{"formula": "BaBiIMg", "sg": "#166", "xc": "HSE06", "calculated band gap [eV]": 1.7}
{"formula": "PSeU", "sg": "#129", "case": "+0.8% uniaxial strain along [001]", "xc": "PBEsol+SOC", "remark": "doubtful", "calculated band gap [eV]": 0.0}
{"formula": "GeTi", "sg": "#71", "xc": "HSEsol", "calculated band gap [eV]": 0.0}
{"formula": "Mg5SrTe6", "sg": "#12", "xc": "HSE06", "calculated band gap [eV]": 1.6}
{"formula": "B20 RhSi", "sg": "P213", "xc": "r2SCAN", "calculated band gap [eV]": 0.0}
{"formula": "C2Nb2Zr", "sg": "#166", "xc": "PBEsol+DMFT", "calculated band gap [eV]": 0.0}
{"formula": "Rb(H2SeO3)(HSeO3)", "sg": "P212121", "case": "on the r2SCAN structure", "xc": "evGW0", "calculated band gap [eV]": 7.5, "measured": "optical gap 4.84 eV (single crystal, 293 K, optical absorption edge)"}
{"formula": "As4W3", "sg": "#139", "xc": "HISS+SOC", "calculated band gap [eV]": 0.0}
{"formula": "C9H20O4S2", "sg": "#2", "xc": "HSE06", "calculated band gap [eV]": 7.2}
{"formula": "F6Mg2Mn", "sg": "#136", "xc": "HSE06", "calculated band gap [eV]": 5.5}
{"formula": "Ba3O9Ta2Ti", "sg": "#2", "xc": "HSE06", "calculated band gap [eV]": 0.3}
{"formula": "Co5RuZr6", "sg": "#65", "xc": "r2SCAN", "calculated band gap [eV]": 0.0}